Calculated properties

AsTeSe3 (P2_1/m), hole carriers; r2SCAN+SOC (remark: The undoped crystal's own electrons and holes change the coefficient by 10 μV/K or more up to 10²¹ per cm³ at 300 K, up to 10²¹ at 600 K and up to 10²¹ at 900 K, and the second set's often at heavier doping and lower temperature too. Those values, of which some even have their sign reversed, hang on the overlap, and on giving electrons and holes the same relaxation time. r2SCAN can close a real gap. HSE06 gives these bands no gap); thermopower S with 1e+18 carriers/cm³ at 300 K 1 μV K⁻¹; thermopower S with 1e+19 carriers/cm³ at 300 K 1 μV K⁻¹; thermopower S with 1e+20 carriers/cm³ at 300 K 1 μV K⁻¹; thermopower S with 1e+21 carriers/cm³ at 300 K 0 μV K⁻¹
(SF3)(BF4) (I-4), (211) surface; r2SCAN+rVV10 (remark: perhaps lowered by a distortion); surface energy γ 0.09 J m-2
TbBi3S6 (P2_1/m), hydrogen interstitial defect (H_i); the study of a defect (r2SCAN+rVV10, against HSE06's band edges); formation energy of H_i⁺ at the VBM 0.18 eV; defect formation enthalpy at mid-gap E_F under the growth conditions most favourable to the defect 1.08 eV
KTlPb2Br6 (R3); r2SCAN+rVV10; shortest Pb–Br distance 3.00 Å; shortest K–Br distance 3.25 Å; shortest Tl–Br distance 3.30 Å
RuCoNi2Si8 (R-3m); LDA (VWN); DOS within ~0.4 eV of E_F 0.276 states/eV per atom
Ta2Nb3Mo4 (P-3m1); r2SCAN meta-GGA (remark: metallic, and in good metals electrons carry most of the heat); electronic part of the thermal conductivity at 300 K derived from the electrical resistivity via the W–F law 81 W/(m K); Pugh's ductility index (B/G) 3.08; longitudinal wave velocity 5.34 km s⁻¹; shear-wave speed c_s 2.54 km s⁻¹; mean sound velocity v_m 2.86 km s⁻¹; Debye temperature θ_D 333 K; κ_L,min 0.89 W/(m K)
MgHf3Rh4 (R-3m); r2SCAN meta-GGA; Hf 5d PDOS per atom integrated over occupied states 2.9; DOS-weighted average of E − E_F over occupied Hf 5d states -3.41 eV; Rh 4d PDOS per atom integrated over occupied states 8.4; DOS-weighted average of E − E_F over occupied Rh 4d states -3.33 eV
MnAu4Ag (P4/mmm); DFT (PBEsol) (remark: not the ground state; without LO-TO splitting); ω_max(Γ) 181 1/cm